Simulation summary

Q: What does r²SCAN give for DyPtSi(101) (#62)?
A: The work function φ is 3.0 eV.

Q: What does r2SCAN+rVV10 shifted to the HSE06 gap give for CsRb2Br3 (P-3m1)?
A: The long-wavelength refractive index is 1.61, the optical dielectric constant is 2.59, the optical constant n at 589 nm is 1.63, the long-wavelength Δn is 0.001, the double refraction for 589 nm light is 0.002 and the V_d is 38.

Task: estimate the GGA-PBEsol result for Co3PdSi4 (R3).
Answer: average DOS within approximately ±0.2 eV of the Fermi level 0.433 states/eV per atom, Hill shear modulus 93.13 GPa, Hill-averaged Young's modulus 245.2 GPa, stiffness matrix element C11 348.8 GPa, stiffness matrix element C12 155.0 GPa and stiffness matrix element C13 158.2 GPa

Q: What does r2SCAN+rVV10 give for Rb3BeCl5 (I4/mcm)?
A: The m_e* is 0.41 m₀.

Q: What does r²SCAN give for Ag15InMg4 (#123)?
A: The Ag 4d projected DOS at the Fermi level (states/eV per Ag atom) is 0.041, the In 5s projected DOS at the Fermi level (states/eV per In atom) is 0.10 and the In 5p projected DOS at the Fermi level (states/eV per In atom) is 0.54.

Task: estimate the r2SCAN with HSE06 band edges result for Fe_Mg in AsMgPSi (#9).
Answer: zero-phonon energy for electron capture at a centre of charge +1 1.46 eV, reorganization energy for electron capture by the q = +1 defect 0.12 eV, free-to-bound emission peak (radiative electron capture, initial q = +1) 1.34 eV and spectral width of the emission at room temperature (e⁻ capture, initial q = +1) 0.19 eV

Q: What does r²SCAN give for Mn2Co2Pd2GaAl (P-4m2)?
A: The absorption cross section per unit volume of a small sphere in water from 400 to 700 nm is 16 μm²/μm³ and the absorption cross section per unit volume of a small sphere in water from 700 to 1350 nm is 9.0 μm²/μm³.

Q: What does r²SCAN give for Na5NdO16W4 (#88)?
A: The electric field gradient V_zz at W is -14.9 ×10²¹ V/m² and the W-site field-gradient asymmetry parameter is 0.26.

Q: What does r²SCAN give for Al3CuLa2Zn4 (#115)?
A: The lanthanum 5d occupation number per atom is 2.5, the E_F-referenced center of mass of the occupied La 5d partial DOS is -1.98 eV, the lanthanum 4f occupation number per atom is 0.1, the E_F-referenced center of mass of the occupied La 4f partial DOS is -1.50 eV, the copper 3d occupation number per atom is 9.7 and the E_F-referenced center of mass of the occupied Cu 3d partial DOS is -2.78 eV.

Task: estimate the r²SCAN result for CaO6SnTi2 (#38).
Answer: electron Fröhlich parameter α_e 2.61, electron polaron binding energy 204 meV, electron-polaron mass m_pol 3.0 m₀, hole polaron stabilization energy 206 meV and mean energy of the longitudinal polar phonons 77 meV

Task: estimate the r2SCAN+rVV10 result for palladium(II) fluorosulfate (#147).
Answer: valence-band hole effective mass within the ab plane 2.0 m₀

Task: estimate the r²SCAN result for AlGeTc (#129).
Answer: net magnetization 0.0 μ_B/atom

Q: What does HSE06+SOC give for n-type carriers in AgBiK2 (#63)?
A: The (S²σ/τ)_max at room temperature subject to abs(S) ≥ 100 μV/K is 1.7 ×10¹⁰ W/(m K² s) and the (S²σ/τ)_max at T = 600 K subject to abs(S) ≥ 100 μV/K is 7.8 ×10¹⁰ W/(m K² s).

Q: What does r²SCAN give for O6Pb2PtZn (#146) (R3 order with 47% unlike pairs)?
A: The average DOS within approximately ±0.4 eV of the Fermi level is 0.195 states/eV per atom.

Q: What does r2SCAN+rVV10 give for orthorhombic SrZrO3(010) on a monoclinic Ga2O3(100) substrate?
A: The interfacial work of separation is 1.96 J/m2, the shortest nearest-neighbour distance across the interface is 1.99 Å and the interface dipole barrier is -1.45 eV.

Task: estimate the r²SCAN result for Ba4C2CuNaO10 (#121).
Answer: rms vibrational amplitude of carbon in the c direction at 298 K 0.087 Å, C RMS displacement ⊥ c at 298 K 0.102 Å, rms vibrational amplitude of oxygen in the c direction at 298 K 0.145 Å and O RMS displacement ⊥ c at 298 K 0.131 Å

Q: What does r²SCAN give for Cd2Mg4Se3S3 (P1)?
A: The harmonic mean of the directional hole effective masses is 0.701 m₀.

Task: estimate the HSE06 result for RbRuS2 (C2/c).
Answer: magnitude of the largest Ru magnetic moment within atomic spheres 1.25 Bohr magnetons

Task: estimate the GGA-PBEsol result for Cu2MgO2Se2Sr2 (#139).
Answer: lowest zone-center optical phonon frequency (negative if imaginary) 40.05 cm-1

Task: estimate the r2SCAN+U+rVV10 result for molybdenum tribromide (#193).
Answer: vibrational Helmholtz free energy at 50 K 24 meV atom⁻¹, vibrational Helmholtz free energy at 100 K 17 meV atom⁻¹, vibrational Helmholtz free energy at 200 K -9 meV atom⁻¹, vibrational Helmholtz free energy at 298 K -46 meV atom⁻¹, vibrational Helmholtz free energy at 600 K -204 meV atom⁻¹ and vibrational Helmholtz free energy at 1000 K -472 meV atom⁻¹

Task: estimate the HSE06 result for C2NbTa (#160).
Answer: formation energy per atom -0.7 eV per atom

Task: estimate the r²SCAN result for Ac2AlGaO6 (#225).
Answer: density of states effective mass for electrons 0.73 m₀, effective density of states in the conduction band at room temperature 1.6e+19 per cm³, gap to the next-higher conduction band 0.00 eV, m_h 1.4 m₀, hole density-of-states effective mass 13 m₀ and effective density of states in the valence band at room temperature 1.1e+21 per cm³

Task: estimate the r²SCAN result for CuSi3Y2 (#44).
Answer: average Bader volume of Y 15.5 Å3, average Bader volume of Cu 18.1 Å3 and average Bader volume of Si 20.9 Å3

Q: What does r²SCAN give for Co2P2Sm (#139)?
A: The electric field gradient V_zz at Co is -2.38 ×10²¹ V/m², the Co-site field-gradient asymmetry parameter is 0.00, the absolute value of eQV_zz/h at the cobalt nucleus is 24.2 MHz, the max. NQR freq. (Co) is 5.19 MHz, the electric field gradient V_zz at P is 6.21 ×10²¹ V/m² and the P-site field-gradient asymmetry parameter is 0.00.